First-principles data

V₃C₂As (space group #194) was studied in r²SCAN, where its field gradient Vzz (C) equals 0.51 ×10²¹ V/m², its field gradient's asymmetry (C) equals 0.00, its field gradient Vzz (As) equals -11.5 ×10²¹ V/m², its field gradient's asymmetry (As) equals 0.00, its quadrupole coupling size (As) equals 86.8 MHz and its highest NQR line (As) equals 43.4 MHz.
Within r²SCAN, RbSbTeO₆ (space group #149) is found to have a field gradient Vzz (Rb) of -6.01 ×10²¹ V/m², a field gradient's asymmetry (Rb) of 0.00, a quadrupole coupling size (Rb) of 19.4 MHz, a highest NQR line (Rb) of 9.70 MHz, a field gradient Vzz (Sb) of 4.73 ×10²¹ V/m² and a field gradient's asymmetry (Sb) of 0.00.
Ag₂V₂O₇ (space group #15) was studied in r²SCAN, where its field gradient Vzz (Ag) equals -5.18 ×10²¹ V/m², its field gradient's asymmetry (Ag) equals 0.78, its field gradient Vzz (V) equals 2.62 ×10²¹ V/m², its field gradient's asymmetry (V) equals 0.59, its quadrupole coupling size (V) equals 3.29 MHz and its highest NQR line (V) equals 0.679 MHz.
zircon-type SmAsO₄ was studied in r²SCAN, where its field gradient Vzz (As) equals -3.60 ×10²¹ V/m², its field gradient's asymmetry (As) equals 0.00, its quadrupole coupling size (As) equals 27.1 MHz, its highest NQR line (As) equals 13.5 MHz, its field gradient Vzz (O) equals 12.7 ×10²¹ V/m² and its field gradient's asymmetry (O) equals 0.07.
C3H6NO5PZn (space group P21/c) was studied in r2SCAN+rVV10, where its field gradient Vzz (N) equals 2.58 ×10²¹ V/m², its field gradient's asymmetry (N) equals 0.20, its quadrupole coupling size (N) equals 1.27 MHz, its highest NQR line (N) equals 1.02 MHz, its field gradient Vzz (Zn) equals -2.33 ×10²¹ V/m² and its field gradient's asymmetry (Zn) equals 0.54.
Zr2CrSi2 (space group C2/m) was studied in r²SCAN, where its field gradient Vzz (Cr) equals 1.09 ×10²¹ V/m², its field gradient's asymmetry (Cr) equals 0.86, its quadrupole coupling size (Cr) equals 3.96 MHz and its highest NQR line (Cr) equals 2.21 MHz.
MnAuTe₄ (space group #10) was studied in r2SCAN+rVV10, where its field gradient Vzz (Mn) equals -0.42 ×10²¹ V/m², its quadrupole coupling size (Mn) equals 3.37 MHz and its highest NQR line (Mn) equals 1.00 MHz.
Within r²SCAN, ScTi₂InC (space group #123) is found to have a field gradient Vzz (Sc) of -8.36 ×10²¹ V/m², a field gradient's asymmetry (Sc) of 0.00, a quadrupole coupling size (Sc) of 44.5 MHz, a highest NQR line (Sc) of 9.53 MHz, a field gradient Vzz (Ti) of -12.4 ×10²¹ V/m² and a field gradient's asymmetry (Ti) of 0.16.
CuSiF₆·4H₂O (space group #14) was studied in r2SCAN+U+rVV10, where its field gradient Vzz (Cu) equals -20.8 ×10²¹ V/m², its field gradient's asymmetry (Cu) equals 0.03, its quadrupole coupling size (Cu) equals 110 MHz, its highest NQR line (Cu) equals 55.2 MHz, its field gradient Vzz (Si) equals -0.11 ×10²¹ V/m² and its field gradient's asymmetry (Si) equals 0.98.
CsCd₅Cl₁₁ (space group #12) was studied in r2SCAN+rVV10, where its field gradient Vzz (Cs) equals 6.67 ×10²¹ V/m², its field gradient's asymmetry (Cs) equals 0.56, its quadrupole coupling size (Cs) equals 0.553 MHz and its highest NQR line (Cs) equals 0.115 MHz.
K₂Cu₂US₄ (space group #12) was studied in r²SCAN, where its field gradient Vzz (K) equals -1.04 ×10²¹ V/m², its field gradient's asymmetry (K) equals 0.23, its quadrupole coupling size (K) equals 1.52 MHz, its highest NQR line (K) equals 0.767 MHz, its field gradient Vzz (Cu) equals -1.14 ×10²¹ V/m² and its field gradient's asymmetry (Cu) equals 0.73.
La₃Pt₈Zn (space group #160) was studied in r²SCAN, where its field gradient Vzz (Zn) equals -4.17 ×10²¹ V/m², its field gradient's asymmetry (Zn) equals 0.00, its quadrupole coupling size (Zn) equals 12.3 MHz and its highest NQR line (Zn) equals 3.69 MHz.